CuIn2GeO6 (P1) by r2SCAN shifted to the HSE06 gap → refractive index at 589 nm in a direction 65° from the b axis 2.02, principal refractive index at 589 nm (axis inclined 14° to c) 2.10, RI at 589 nm (vibration direction 27° from a) 2.13